Calculated properties

V$_5$W$_7$ (space group C2/m) by DFT (r2SCAN) => atomic volume 14.8 A^3/atom
Hf$_{1.5}$Nb$_{1.5}$Si$_2$ (space group P4/mbm), random substitutional alloy by DFT (r2SCAN) => atomic volume 16.8 A^3/atom
GeTaO$_4$ (space group Cmcm) by DFT (r2SCAN) => atomic volume 13.3 A^3/atom
Hf$_2$V$_4$Al$_3$C$_3$ (space group C2/c) by DFT (r2SCAN) => atomic volume 13.0 A^3/atom
KMgCuS$_2$ (space group P2/c), pressure: 1.5 GPa by PET-OMat-S+D3(BJ) (machine-learned potential) (remark: doubtful) => atomic volume 20.9 A^3/atom
Mg6NiO8 (space group Fm-3m) by r2SCAN+U => atomic volume 9.6 A^3/atom
Ca$_3$GeSe$_3$S (space group P2$_1$) by r2SCAN+rVV10 => atomic volume 24.9 A^3/atom
TiSi2-type RuAl$_2$ by PET-OMat-S+D3(BJ) (machine-learned potential) => atomic volume 13.6 A^3/atom
ZnAlPO (space group Pca2$_1$) by SevenNet-l3i5 (machine-learned potential) => atomic volume 15.7 A^3/atom
TiW$_2$CrN$_4$ (space group P3m1), -3.6% isotropic strain within the (0001) plane by DFT-PBEsol => atomic volume 8.9 A^3/atom
CePuH$_4$ (space group P4/mmm) by DFT (r2SCAN) => atomic volume 13.4 A^3/atom
CeCoSb$_2$ (space group P4/nmm) by PET-OMat-S (machine-learned potential) => atomic volume 22.8 A^3/atom